Computed values

According to DFT-r2SCAN, NiSc₂N₂ (nickel scandium nitride) (No. 139) has an average net Bader charge per Ni atom of -0.13 e, an average net Bader charge per Sc atom of 1.82 e and an average net Bader charge per N atom of -1.75 e.
At the DFT-r2SCAN level, intermetallic Ba₃Ag₃Ga₈ (No. 71) shows an average net Bader charge per Ba atom of 1.18 e, an average net Bader charge per Ag atom of -0.33 e and an average net Bader charge per Ga atom of -0.32 e.
At the DFT-r2SCAN level, intermetallic CaAgAu₂ (No. 123) shows an average net Bader charge per Ca atom of 1.41 e, an average net Bader charge per Ag atom of 0.12 e and an average net Bader charge per Au atom of -0.77 e.
At the r2SCAN+rVV10 level, UOIBr₂ (No. 12) shows an average net Bader charge per U atom of 2.47 e, an average net Bader charge per O atom of -1.16 e, an average net Bader charge per I atom of -0.33 e and an average net Bader charge per Br atom of -0.49 e.
According to DFT-r2SCAN, rutile titanium dioxide has an average net Bader charge per Ti atom of 2.38 e and an average net Bader charge per O atom of -1.19 e.
At the DFT-r2SCAN level, intermetallic Zr₅NbMn₆ (No. 71) shows an average net Bader charge per Zr atom of 0.94 e, an average net Bader charge per Nb atom of 0.10 e and an average net Bader charge per Mn atom of -0.80 e.
At the DFT-r2SCAN level, intermetallic Fe₂Ni₃Pt₂ (No. 12) shows an average net Bader charge per Fe atom of 0.66 e, an average net Bader charge per Ni atom of 0.13 e and an average net Bader charge per Pt atom of -0.85 e.
At the DFT-r2SCAN level, Ca₂YSbO₆ (No. 148) shows an average net Bader charge per Ca atom of 1.60 e, an average net Bader charge per Y atom of 2.23 e, an average net Bader charge per Sb atom of 3.07 e and an average net Bader charge per O atom of -1.42 e.
According to DFT-r2SCAN, Sr₃InGe₃ (strontium indium germanide) (No. 12) has an average net Bader charge per Sr atom of 1.32 e, an average net Bader charge per In atom of -0.14 e and an average net Bader charge per Ge atom of -1.27 e.
At the DFT-r2SCAN level, Pb₂SnF₈ (lead tin fluoride) (No. 12) shows an average net Bader charge per Pb atom of 1.66 e, an average net Bader charge per Sn atom of 2.84 e and an average net Bader charge per F atom of -0.77 e.
According to r2SCAN+rVV10, Sr₅CaAs₄ (strontium calcium arsenide) (No. 71) has an average net Bader charge per Sr atom of 1.38 e, an average net Bader charge per Ca atom of 1.46 e and an average net Bader charge per As atom of -2.09 e.
At the r2SCAN+rVV10 level, TlIn2TaCl8 (P-1) shows an average net Bader charge per Tl atom of 0.79 e, an average net Bader charge per In atom of 0.81 e, an average net Bader charge per Ta atom of 2.57 e and an average net Bader charge per Cl atom of -0.62 e.
At the DFT-r2SCAN level, CaPdCuSi2 (I-4m2) shows an average net Bader charge per Ca atom of 1.40 e, an average net Bader charge per Pd atom of -0.93 e, an average net Bader charge per Cu atom of -0.20 e and an average net Bader charge per Si atom of -0.14 e.
At the r2SCAN+rVV10 level, RbPbSbBr₆ (No. 149) shows an average net Bader charge per Rb atom of 0.86 e, an average net Bader charge per Pb atom of 1.21 e, an average net Bader charge per Sb atom of 1.45 e and an average net Bader charge per Br atom of -0.59 e.
According to r2SCAN+rVV10, Rb₂HgIn₂I₆ (rubidium mercury indium iodide) (No. 2) has an average net Bader charge per Rb atom of 0.84 e, an average net Bader charge per Hg atom of -0.07 e, an average net Bader charge per In atom of 0.91 e and an average net Bader charge per I atom of -0.57 e.
At the r2SCAN+U level, CaCoNpO₆ (calcium cobalt neptunium oxide) (No. 163) shows an average net Bader charge per Ca atom of 1.66 e, an average net Bader charge per Co atom of 1.51 e, an average net Bader charge per Np atom of 2.92 e and an average net Bader charge per O atom of -1.02 e.